DFT results

tetragonal Ca2Sn2SbP (space group P4mm, #99) by PBEsol -> unit cell volume 167.0 Å³, number of formula units Z 1
SrYIr4 (space group F-43m) by r2SCAN -> unit cell volume 441.1 Å³, number of formula units Z 4
rhombohedral Y5Ti3N8 (space group R-3m, #166) by r2SCAN -> unit cell volume (hexagonal axes) 597.5 Å³, number of atoms in the cell 48
orthorhombic Zr4Pd4LiAg3 (space group Imm2, #44) by r2SCAN -> unit cell volume (24 atoms) 427.2 Å³, volume per atom 17.80 Å³